First-principles data

Calculations on Na₃LaAc₂Te₆ [C2/m] with r2SCAN+rVV10 shifted to the HSE06 gap yield a computed onset above band gap of 0.63 eV, an onset of direct absorption at 10 per μm of 2.88 eV, a direct absorption at 589 nm of 0.00 per μm and an efficiency of an ideal solar cell 0.5 μm thick by direct absorption of 5.7 %.